{"formula": "Hf₃RhN", "sg": "Cmcm", "xc": "r2SCAN meta-GGA", "remark": "metallic, and in good metals electrons carry most of the heat", "bulk over shear modulus": 2.10, "longitudinal sound speed [km/s]": 4.82, "transverse sound speed [km/s]": 2.60, "mean sound speed [km/s]": 2.90, "Debye temperature [K]": 341, "minimum lattice thermal conductivity [W/(m K)]": 0.87}
{"formula": "Er₅Au₂Sb", "sg": "I4/mcm", "xc": "r2SCAN meta-GGA", "remark": "metallic, and in good metals electrons carry most of the heat", "bulk over shear modulus": 2.54, "longitudinal sound speed [km/s]": 3.20, "transverse sound speed [km/s]": 1.62, "mean sound speed [km/s]": 1.82, "Debye temperature [K]": 184, "minimum lattice thermal conductivity [W/(m K)]": 0.41}
{"formula": "NaSbF₆", "sg": "Fm3̄m", "xc": "r2SCAN meta-GGA", "bulk over shear modulus": 2.39, "longitudinal sound speed [km/s]": 3.65, "transverse sound speed [km/s]": 1.89, "mean sound speed [km/s]": 2.12, "Debye temperature [K]": 240, "minimum lattice thermal conductivity [W/(m K)]": 0.60}
{"formula": "Ca₃CoRhO₆", "sg": "P1̄", "xc": "r2SCAN+U", "bulk over shear modulus": 2.25, "longitudinal sound speed [km/s]": 6.48, "transverse sound speed [km/s]": 3.42, "mean sound speed [km/s]": 3.83, "Debye temperature [K]": 500, "minimum lattice thermal conductivity [W/(m K)]": 1.4}
{"formula": "Y₃Au₂In₃", "sg": "P6̄2m", "xc": "r2SCAN meta-GGA", "remark": "metallic, and in good metals electrons carry most of the heat", "bulk over shear modulus": 2.16, "longitudinal sound speed [km/s]": 3.84, "transverse sound speed [km/s]": 2.06, "mean sound speed [km/s]": 2.30, "Debye temperature [K]": 236, "minimum lattice thermal conductivity [W/(m K)]": 0.53}
{"formula": "LiIrSn₄", "sg": "I4/mcm", "xc": "r2SCAN meta-GGA", "remark": "metallic, and in good metals electrons carry most of the heat", "bulk over shear modulus": 1.42, "longitudinal sound speed [km/s]": 4.17, "transverse sound speed [km/s]": 2.51, "mean sound speed [km/s]": 2.78, "Debye temperature [K]": 300, "minimum lattice thermal conductivity [W/(m K)]": 0.68}
{"formula": "Ba₂AuBi₂", "sg": "C2/m", "xc": "r2SCAN+rVV10", "remark": "metallic, and in good metals electrons carry most of the heat", "bulk over shear modulus": 1.82, "longitudinal sound speed [km/s]": 2.74, "transverse sound speed [km/s]": 1.54, "mean sound speed [km/s]": 1.71, "Debye temperature [K]": 155, "minimum lattice thermal conductivity [W/(m K)]": 0.30}
{"formula": "V₆WMo₂", "sg": "Fmmm", "xc": "r2SCAN meta-GGA", "remark": "metallic, and in good metals electrons carry most of the heat", "bulk over shear modulus": 3.05, "longitudinal sound speed [km/s]": 6.01, "transverse sound speed [km/s]": 2.87, "mean sound speed [km/s]": 3.23, "Debye temperature [K]": 399, "minimum lattice thermal conductivity [W/(m K)]": 1.1}
{"formula": "C₁₆H₂₀N₄O₄", "sg": "P1̄", "xc": "r2SCAN+rVV10", "bulk over shear modulus": 2.95, "longitudinal sound speed [km/s]": 3.83, "transverse sound speed [km/s]": 1.85, "mean sound speed [km/s]": 2.08, "Debye temperature [K]": 297, "minimum lattice thermal conductivity [W/(m K)]": 0.97}
{"formula": "Tl₂O", "sg": "R3̄m", "xc": "r2SCAN+rVV10", "bulk over shear modulus": 2.08, "longitudinal sound speed [km/s]": 2.13, "transverse sound speed [km/s]": 1.15, "mean sound speed [km/s]": 1.29, "Debye temperature [K]": 135, "minimum lattice thermal conductivity [W/(m K)]": 0.31}
{"formula": "Ta₄AlGeC₂", "sg": "P6̄m2", "xc": "r2SCAN meta-GGA", "remark": "metallic, and in good metals electrons carry most of the heat", "bulk over shear modulus": 1.96, "longitudinal sound speed [km/s]": 5.35, "transverse sound speed [km/s]": 2.95, "mean sound speed [km/s]": 3.29, "Debye temperature [K]": 404, "minimum lattice thermal conductivity [W/(m K)]": 1.1}
{"formula": "Y₆Mg₂₃Se", "sg": "Fm3̄m", "xc": "r2SCAN meta-GGA", "remark": "metallic, and in good metals electrons carry most of the heat", "bulk over shear modulus": 1.87, "longitudinal sound speed [km/s]": 5.39, "transverse sound speed [km/s]": 3.01, "mean sound speed [km/s]": 3.35, "Debye temperature [K]": 345, "minimum lattice thermal conductivity [W/(m K)]": 0.76}
{"formula": "Ca₂LaAg₂", "sg": "P4/mbm", "xc": "r2SCAN meta-GGA", "remark": "metallic, and in good metals electrons carry most of the heat", "bulk over shear modulus": 2.35, "longitudinal sound speed [km/s]": 3.49, "transverse sound speed [km/s]": 1.82, "mean sound speed [km/s]": 2.04, "Debye temperature [K]": 197, "minimum lattice thermal conductivity [W/(m K)]": 0.42}
{"formula": "Hf₃CuZn₂", "sg": "P4/mmm", "xc": "r2SCAN meta-GGA", "remark": "metallic, and in good metals electrons carry most of the heat", "bulk over shear modulus": 2.71, "longitudinal sound speed [km/s]": 4.03, "transverse sound speed [km/s]": 2.00, "mean sound speed [km/s]": 2.25, "Debye temperature [K]": 259, "minimum lattice thermal conductivity [W/(m K)]": 0.67}
{"formula": "MgTi₂Fe₈Ga", "sg": "R3m", "xc": "r2SCAN meta-GGA", "remark": "metallic, and in good metals electrons carry most of the heat", "bulk over shear modulus": 1.38, "longitudinal sound speed [km/s]": 5.73, "transverse sound speed [km/s]": 3.48, "mean sound speed [km/s]": 3.84, "Debye temperature [K]": 486, "minimum lattice thermal conductivity [W/(m K)]": 1.3}
{"formula": "WFePt₂", "sg": "P4/mmm", "xc": "r2SCAN meta-GGA", "remark": "metallic, and in good metals electrons carry most of the heat", "bulk over shear modulus": 1.93, "longitudinal sound speed [km/s]": 4.88, "transverse sound speed [km/s]": 2.70, "mean sound speed [km/s]": 3.01, "Debye temperature [K]": 366, "minimum lattice thermal conductivity [W/(m K)]": 0.96}
{"formula": "Ti₅Zn₂C₃", "sg": "R3̄m", "xc": "r2SCAN meta-GGA", "remark": "metallic, and in good metals electrons carry most of the heat", "bulk over shear modulus": 1.58, "longitudinal sound speed [km/s]": 7.19, "transverse sound speed [km/s]": 4.21, "mean sound speed [km/s]": 4.67, "Debye temperature [K]": 591, "minimum lattice thermal conductivity [W/(m K)]": 1.6}
{"formula": "CsCd₄P₃", "sg": "P4/mmm", "xc": "r2SCAN+rVV10", "bulk over shear modulus": 1.80, "longitudinal sound speed [km/s]": 3.39, "transverse sound speed [km/s]": 1.92, "mean sound speed [km/s]": 2.13, "Debye temperature [K]": 215, "minimum lattice thermal conductivity [W/(m K)]": 0.46}
{"formula": "HfCrAl₄", "sg": "Pmma", "xc": "r2SCAN meta-GGA", "remark": "metallic, and in good metals electrons carry most of the heat", "bulk over shear modulus": 1.87, "longitudinal sound speed [km/s]": 5.61, "transverse sound speed [km/s]": 3.13, "mean sound speed [km/s]": 3.49, "Debye temperature [K]": 407, "minimum lattice thermal conductivity [W/(m K)]": 1.0}
{"formula": "MgZr3C", "sg": "Cmcm", "xc": "r2SCAN meta-GGA", "remark": "metallic, and in good metals electrons carry most of the heat", "bulk over shear modulus": 1.73, "longitudinal sound speed [km/s]": 5.78, "transverse sound speed [km/s]": 3.30, "mean sound speed [km/s]": 3.67, "Debye temperature [K]": 406, "minimum lattice thermal conductivity [W/(m K)]": 0.95}
{"formula": "LaMoO₄", "sg": "C2/c", "xc": "r2SCAN+U", "bulk over shear modulus": 2.40, "longitudinal sound speed [km/s]": 5.83, "transverse sound speed [km/s]": 3.02, "mean sound speed [km/s]": 3.38, "Debye temperature [K]": 420, "minimum lattice thermal conductivity [W/(m K)]": 1.2}
{"formula": "K₂AuSb", "sg": "Cmcm", "xc": "r2SCAN+rVV10", "bulk over shear modulus": 2.24, "longitudinal sound speed [km/s]": 2.58, "transverse sound speed [km/s]": 1.37, "mean sound speed [km/s]": 1.53, "Debye temperature [K]": 142, "minimum lattice thermal conductivity [W/(m K)]": 0.29}
{"formula": "La₅Zn", "sg": "P4/mmm", "xc": "r2SCAN meta-GGA", "remark": "metallic, and in good metals electrons carry most of the heat", "bulk over shear modulus": 1.68, "longitudinal sound speed [km/s]": 2.92, "transverse sound speed [km/s]": 1.68, "mean sound speed [km/s]": 1.87, "Debye temperature [K]": 171, "minimum lattice thermal conductivity [W/(m K)]": 0.33}
{"formula": "CaTi₂TeO₈", "sg": "C2/m", "xc": "r2SCAN meta-GGA", "bulk over shear modulus": 1.49, "longitudinal sound speed [km/s]": 6.37, "transverse sound speed [km/s]": 3.79, "mean sound speed [km/s]": 4.20, "Debye temperature [K]": 544, "minimum lattice thermal conductivity [W/(m K)]": 1.5}